First-principles data

Cd3Zn2Te5 in I-4m2
functional: r2SCAN meta-GGA
average volume per atom: 32.5 Å^3/atom